Calculated properties

Q: What does PBEsol+DMFT at 600 K with J = 0.57 eV and a fixed double counting give for triclinic Al₁₁Mn₄ (j: 0.57, double counting: fixed, bands: pbesol, kelvin: 600)?
A: The DMFT magnetic-ion character of the band-edge states (lesser of the two edge values, 0 if there is no gap or a broad band defines it) is 0.00 %.

Q: What does r²SCAN+DMFT at 600 K with a fixed double counting give for Fe₅P₃Sr in Cmcm, orthorhombic (double counting: fixed, bands: r2scan, kelvin: 600)?
A: The DMFT magnetic-ion character of the band-edge states (lesser of the two edge values, 0 if there is no gap or a broad band defines it) is 0.00 %.

Task: estimate the r²SCAN+DMFT at 600 K with a fixed double counting result for Fe₃GaNbZr in P3̄m1, trigonal (double counting: fixed, bands: r2scan, kelvin: 600).
Answer: DMFT magnetic-ion character of the band-edge states (lesser of the two edge values, 0 if there is no gap or a broad band defines it) 0.00 %

Task: estimate the r²SCAN+DMFT at 600 K with a fixed double counting result for kagome Fe3Sn2 in R-3m.
Answer: DMFT magnetic-ion character of the band-edge states (lesser of the two edge values, 0 if there is no gap or a broad band defines it) 0.00 %

Task: estimate the r²SCAN+DMFT at 600 K with a fixed double counting result for NiPd2Au2 in C2/m (double counting: fixed, bands: r2scan, kelvin: 600).
Answer: DMFT magnetic-ion character of the band-edge states (lesser of the two edge values, 0 if there is no gap or a broad band defines it) 0.00 %

Q: What does r²SCAN+DMFT at 600 K with a fixed double counting give for Ti5Mn2Pd3 in R-3m (double counting: fixed, bands: r2scan, kelvin: 600)?
A: The DMFT magnetic-ion character of the band-edge states (lesser of the two edge values, 0 if there is no gap or a broad band defines it) is 0.00 %.

Q: What does PBEsol+DMFT at 600 K give for Sr2Cu2O5 in Pbam (double counting: following, bands: pbesol, kelvin: 600)?
A: The DMFT magnetic-ion character of the band-edge states (lesser of the two edge values, 0 if there is no gap or a broad band defines it) is 0.00 %.

Q: What does PBEsol+DMFT at 600 K with a fixed double counting give for Fe₇Ge₄ in Cmcm, orthorhombic?
A: The DMFT magnetic-ion character of the band-edge states (lesser of the two edge values, 0 if there is no gap or a broad band defines it) is 0.00 % and the average long-lived magnetic moment of the Fe atoms from DMFT is 1.33 μB.

Task: estimate the PBEsol+DMFT at 600 K with a fixed double counting result for Ta3Mn3C in Fd-3m (double counting: fixed, bands: pbesol, kelvin: 600).
Answer: DMFT magnetic-ion character of the band-edge states (lesser of the two edge values, 0 if there is no gap or a broad band defines it) 0.00 %

Q: What does r²SCAN+DMFT at 600 K with a fixed double counting give for C₃N₂Ti₈ in C2/m, monoclinic?
A: The DMFT magnetic-ion character of the band-edge states (lesser of the two edge values, 0 if there is no gap or a broad band defines it) is 0.00 %.

Task: estimate the PBEsol+DMFT at 600 K with a fixed double counting result for Ti5Fe4Sb4 in R3m.
Answer: DMFT magnetic-ion character of the band-edge states (lesser of the two edge values, 0 if there is no gap or a broad band defines it) 0.00 % and average long-lived magnetic moment of the Fe atoms from DMFT 0.34 μB

Task: estimate the r²SCAN+DMFT at 600 K with a fixed double counting result for HMnPd₄ in C222, orthorhombic.
Answer: DMFT magnetic-ion character of the band-edge states (lesser of the two edge values, 0 if there is no gap or a broad band defines it) 0.00 % and average long-lived magnetic moment of the Mn atoms from DMFT 4.15 μB

Q: What does PBEsol+DMFT at 600 K with a fixed double counting give for Nb₃Te₆Ti in P6₃22, hexagonal (double counting: fixed, kelvin: 600)?
A: The DMFT magnetic-ion character of the band-edge states (lesser of the two edge values, 0 if there is no gap or a broad band defines it) is 0.00 %.

Q: What does PBEsol+DMFT at 600 K with a fixed double counting give for H₄Ni₅ in R3̄m, rhombohedral?
A: The DMFT magnetic-ion character of the band-edge states (lesser of the two edge values, 0 if there is no gap or a broad band defines it) is 0.00 %.

Q: What does PBEsol+DMFT at 600 K with U = 5 eV and a fixed double counting give for As₇Cu₉La₂Mn₃ in P6̄, hexagonal (u: 5.0, double counting: fixed, bands: pbesol, kelvin: 600)?
A: The DMFT magnetic-ion character of the band-edge states (lesser of the two edge values, 0 if there is no gap or a broad band defines it) is 0.00 %.

Q: What does PBEsol+DMFT at 600 K give for CuNi₂Pd₃ in P3̄m1, trigonal (double counting: following, bands: pbesol, kelvin: 600)?
A: The DMFT magnetic-ion character of the band-edge states (lesser of the two edge values, 0 if there is no gap or a broad band defines it) is 0.00 %.

Task: estimate the PBEsol+DMFT at 600 K with a fixed double counting result for Mn2CN in P-4m2 (double counting: fixed, bands: pbesol, kelvin: 600).
Answer: DMFT magnetic-ion character of the band-edge states (lesser of the two edge values, 0 if there is no gap or a broad band defines it) 0.00 % and average long-lived magnetic moment of the Mn atoms from DMFT 1.64 μB

Q: What does r²SCAN+DMFT at 600 K with a fixed double counting give for B₄Co₄ThY in P4/mmm, tetragonal?
A: The DMFT magnetic-ion character of the band-edge states (lesser of the two edge values, 0 if there is no gap or a broad band defines it) is 0.00 %.

Task: estimate the r²SCAN+DMFT at 600 K with a fixed double counting result for CoFeGe₂Mg₂ in P4̄m2, tetragonal (double counting: fixed, bands: r2scan, kelvin: 600).
Answer: DMFT magnetic-ion character of the band-edge states (lesser of the two edge values, 0 if there is no gap or a broad band defines it) 0.00 %

Task: estimate the r²SCAN+DMFT at 600 K with a fixed double counting result for Co₂Cu₂H₅Ni₆ in R3̄m, rhombohedral.
Answer: DMFT magnetic-ion character of the band-edge states (lesser of the two edge values, 0 if there is no gap or a broad band defines it) 0.00 %

Task: estimate the r²SCAN+DMFT at 600 K with a fixed double counting result for Ge₃Mn₄Ru₂Ti₃ in I4/mmm, tetragonal (double counting: fixed, bands: r2scan, kelvin: 600).
Answer: DMFT magnetic-ion character of the band-edge states (lesser of the two edge values, 0 if there is no gap or a broad band defines it) 0.00 %

Task: estimate the PBEsol+DMFT at 600 K with a fixed double counting result for ScCo2Sn in P4/mmm (double counting: fixed, bands: pbesol, kelvin: 600).
Answer: DMFT magnetic-ion character of the band-edge states (lesser of the two edge values, 0 if there is no gap or a broad band defines it) 0.00 %

Task: estimate the PBEsol+DMFT at 600 K with J = 0.2 eV and a fixed double counting result for CoGaZn in Pmmm, orthorhombic (j: 0.2, double counting: fixed, bands: pbesol, kelvin: 600).
Answer: DMFT magnetic-ion character of the band-edge states (lesser of the two edge values, 0 if there is no gap or a broad band defines it) 0.00 %

Task: estimate the r²SCAN+DMFT at 600 K with a fixed double counting result for Fe₂InSc₆ in Immm, orthorhombic.
Answer: DMFT magnetic-ion character of the band-edge states (lesser of the two edge values, 0 if there is no gap or a broad band defines it) 0.00 %

Q: What does PBEsol+DMFT at 600 K with a fixed double counting give for FeRu3 in Pm-3m (double counting: fixed, bands: pbesol, kelvin: 600)?
A: The DMFT magnetic-ion character of the band-edge states (lesser of the two edge values, 0 if there is no gap or a broad band defines it) is 0.00 %.

Task: estimate the PBEsol+DMFT at 600 K with a fixed double counting result for FeMn₃Ti₂ in P6₃/mmc, hexagonal (double counting: fixed, bands: pbesol, kelvin: 600).
Answer: DMFT magnetic-ion character of the band-edge states (lesser of the two edge values, 0 if there is no gap or a broad band defines it) 0.00 %

Q: What does PBEsol+DMFT at 600 K with a fixed double counting give for Ge₂Mn in I4/mcm, tetragonal (double counting: fixed, bands: pbesol, kelvin: 600)?
A: The DMFT magnetic-ion character of the band-edge states (lesser of the two edge values, 0 if there is no gap or a broad band defines it) is 0.00 %.

Q: What does r²SCAN+DMFT at 600 K with J = 1.1 eV and a fixed double counting give for MnRu₃Si₈ in C2/m, monoclinic (j: 1.1, double counting: fixed, kelvin: 600)?
A: The DMFT magnetic-ion character of the band-edge states (lesser of the two edge values, 0 if there is no gap or a broad band defines it) is 0.00 %.

Task: estimate the PBEsol+DMFT at 600 K with a fixed double counting result for B₂Mg₃NiPd₁₂ in R3m, rhombohedral (double counting: fixed, bands: pbesol, kelvin: 600).
Answer: DMFT magnetic-ion character of the band-edge states (lesser of the two edge values, 0 if there is no gap or a broad band defines it) 0.00 %

Task: estimate the PBEsol+DMFT at 600 K with a fixed double counting result for Cr₃Ge₄Sc₂ in Pnma, orthorhombic (double counting: fixed, bands: pbesol, kelvin: 600).
Answer: DMFT magnetic-ion character of the band-edge states (lesser of the two edge values, 0 if there is no gap or a broad band defines it) 0.00 %

Task: estimate the r²SCAN+DMFT at 600 K result for calcium ferrite-type NaO₄Rh₂.
Answer: DMFT magnetic-ion character of the band-edge states (lesser of the two edge values, 0 if there is no gap or a broad band defines it) 0.00 %

Task: estimate the r²SCAN+DMFT at 600 K with a fixed double counting result for Co₆Ga₆Sc in Immm, orthorhombic (double counting: fixed, bands: r2scan, kelvin: 600).
Answer: DMFT magnetic-ion character of the band-edge states (lesser of the two edge values, 0 if there is no gap or a broad band defines it) 0.00 %